DFT results

At the r2SCAN+rVV10 level, rhombohedral Bi₂SrTe₄ (R3̄m, #166) shows a total magnetic moment of 0.00 μB per formula unit.
According to HSE, M'-yttrium orthotantalate has a total magnetic moment of 0.00 μB per formula unit.
At the r²SCAN level, Ca2Mg2GeSi (P4mm) shows a total magnetic moment of 0.00 μB per formula unit.
At the r2SCAN+U level, Ba3Ni2O4(PO4)2 (C2/m) shows a total magnetic moment of 0.00 μB per formula unit.
According to GGA-PBEsol, trigonal Cl₆MnRbSc (P312, #149) (remark: another spin order may be lower) has a total magnetic moment of 5.00 μB per formula unit.
According to PBE+U, Eu2MgWO6 (Fm-3m) (remark: another spin order may be lower) has a total magnetic moment of 14.0 μB per formula unit.
At the GGA-PBEsol level, O'3-NaNiO2 (C2/m) (remark: other calculations of this phase find no net moment) shows a total magnetic moment of 1.00 μB per formula unit.
According to r2SCAN50, rhombohedral HoNaO₂ (R3̄m, #166) (remark: other calculations of this phase find no net moment) has a total magnetic moment of 4.0 μB per formula unit.
According to r2SCAN+rVV10, cubic Zr(CO₃)₂ (zirconium dicarbonate) (Pa3̄, #205) has a total magnetic moment of 0.00 μB per formula unit.
According to HSE, monoclinic HfMoO₆Zr (Cm, #8) (remark: another spin order may be lower) has a total magnetic moment of 2.00 μB per formula unit.
At the GGA-PBE level, tetragonal Li₃Pd₃Sc₄ (P4/mmm, #123) shows a total magnetic moment of 0.00 μB per formula unit.
According to GGA-PBEsol, tetragonal AuCd₂Co₂RhTa₂ (P4̄m2, #115) (remark: another spin order may be lower) has a total magnetic moment of 1.12 μB per formula unit.
At the r2SCAN+rVV10 level, cubic Ca₂Ir (Fm3̄m, #225) shows a total magnetic moment of 0.00 μB per formula unit.
According to r²SCAN, VTaO2Se2 (Cmmm) has a total magnetic moment of 0.00 μB per formula unit.
At the optB86b-vdW level, LiTaN2 (I41/amd) shows a total magnetic moment of 0.00 μB per formula unit.
According to GGA-PBE, hexagonal B₅Cr₂ (P6̄m2, #187) has a total magnetic moment of 0.00 μB per formula unit.